First-principles data

tetragonal magnesium zinc oxide (MgZnO<sub>2</sub>) (space group #123) by DFT-PBEsol => volume of the unit cell 38.25 Å³, number of formula units Z 1
orthorhombic CoSi (cobalt monosilicide) (space group #62) by RPBE => cell volume V 94.79 Å³, number of formula units Z 4
triclinic C<sub>5</sub>H<sub>9</sub>Al<sub>3</sub>FN<sub>2</sub>O<sub>12</sub>P<sub>3</sub> (space group #2) by r2SCAN+rVV10 => volume of the unit cell 742.7 Å³, number of atoms in the cell 70
monoclinic Na<sub>2</sub>GeSe<sub>3</sub> (space group #14) by r2SCAN+rVV10 => conventional cell volume 621.4 Å³, number of atoms in the cell 24, volume per atom 25.89 Å³
trigonal ordered Mg<sub>0.25</sub>Cd<sub>0.25</sub>Zn<sub>0.5</sub>Te (space group #156) by DFT-PBEsol => unit cell volume (8 atoms) 246.0 Å³
orthorhombic Ga<sub>2</sub>AlAs<sub>2</sub>P (space group #22) by DFT-PBEsol => unit cell volume 420.4 Å³, number of formula units Z 4
monoclinic gold mercury sulfide (AuHgS) (space group #12) by DFT-r2SCAN => cell volume (Z = 4) 299.5 Å³
cubic magnesium platinum arsenide (MgPtAs) (space group #216) by DFT-r2SCAN => conventional cell volume 222.5 Å³, number of formula units Z 4
tetragonal SrZrO<sub>3</sub> (strontium zirconium trioxide) (space group #99) by SevenNet-0 (machine-learned potential) => unit cell volume (Z = 1) 74.52 Å³
monoclinic FeScSb<sub>2</sub>O<sub>6</sub> (space group #14) by r2SCAN+U+rVV10 => cell volume V 1114 Å³, number of formula units Z 8, volume per atom 13.93 Å³
monoclinic yttrium ruthenium iodide (Y<sub>3</sub>RuI<sub>3</sub>) (space group #11) by DFT-r2SCAN => cell volume 457.0 Å³, number of formula units Z 2
orthorhombic silicon diarsenide by rev-vdW-DF2 => unit cell volume 557.3 Å³, number of atoms in the cell 24
tetragonal AgCuIn<sub>4</sub> intermetallic (space group #123) by DFT (LDA) => unit-cell volume 128.4 Å³, number of formula units Z 1
orthorhombic lanthanum gallium tungsten oxide (LaGaWO<sub>6</sub>) (space group #33) by DFT-r2SCAN => unit cell volume 441.4 Å³, number of formula units Z 4
monoclinic HfGe<sub>2</sub>Si<sub>3</sub>N<sub>8</sub> (space group #5) by DFT-r2SCAN => cell volume 305.1 Å³, number of atoms in the cell 28
tetragonal GaIn<sub>2</sub>NAs<sub>2</sub> (space group #119) by PBE+D3(BJ) => cell volume V (12 atoms) 263.0 Å³
tetragonal MgC<sub>2</sub> (magnesium dicarbide) (space group #139) by DFT-PBE => unit-cell volume (Z = 2) 74.82 Å³, volume per atom 12.47 Å³
cubic gallium niobium fluoride (GaNbF<sub>6</sub>) (space group #225) by DFT-r2SCAN => unit cell volume 729.4 Å³, number of atoms in the cell 32, volume per atom 22.79 Å³
orthorhombic lanthanum platinum silicide (La<sub>2</sub>PtSi<sub>2</sub>) (space group #63) by DFT-r2SCAN => unit-cell volume (Z = 4) 478.8 Å³
TaCoGe (space group P4/nmm) by DFT-PBEsol => cell volume 82.92 Å³, number of atoms in the cell 6, volume per atom 13.82 Å³
NiRh (space group I41/amd) by DFT-r2SCAN => cell volume V (Z = 4) 99.36 Å³, volume per atom 12.42 Å³
trigonal La<sub>6</sub>Al<sub>14</sub>Sn<sub>18</sub>Ge<sub>2</sub>Sb<sub>19</sub> (space group #164) by DFT-r2SCAN => unit-cell volume (Z = 1) 1882 Å³, volume per atom 31.90 Å³
C10H10ClFN2OS (space group P-1) by r2SCAN+rVV10 => cell volume (52 atoms) 532.0 Å³
monoclinic Pt<sub>3</sub>Sn<sub>4</sub> intermetallic (space group #12) by DFT-PBEsol => unit-cell volume (Z = 2) 287.1 Å³, volume per atom 20.51 Å³
rhombohedral CuTe (cupric telluride) (space group #166) by r2SCAN+rVV10 => unit cell volume (hexagonal axes, Z = 6) 278.4 Å³, volume per atom 23.20 Å³
Zn7P (space group Fm-3m) by PET-MAD-S 1.6 (machine-learned potential) => unit-cell volume 458.9 Å³, number of atoms in the cell 32
Sn2BiSbSe5 (space group Cmc21) by DFT-r2SCAN => volume of the conventional unit cell (36 atoms) 1097 Å³
cubic RbBi<sub>2</sub> intermetallic (space group #227) by DFT (LDA) => volume of the unit cell 822.5 Å³, number of atoms in the cell 24, volume per atom 34.27 Å³
Tl2SCl6 (space group Immm) by DFT-HSE06 => cell volume (18 atoms) 495.2 Å³
LuTmCl6 (space group No. 15) by DFT-r2SCAN => volume of the conventional unit cell 984.0 Å³, number of formula units Z 4
triclinic FePt<sub>4</sub>Ni<sub>7</sub> intermetallic (space group #2) by EAM (force field) => volume of the conventional unit cell (12 atoms) 142.2 Å³, volume per atom 11.85 Å³
tetragonal lithium aluminum silicide (LiAlSi) (space group #129) by DFT-PBEsol => volume of the conventional unit cell (6 atoms) 104.7 Å³